DFT results

trigonal Ni$_2$AgRb$_3$Cl$_9$ (P-3m1) | HSE06 | theoretical energy gap 0.00 eV
tetragonal W$_5$Si$_3$ | r2SCAN | density of electronic states at ε$_F$ 0.46 per eV per atom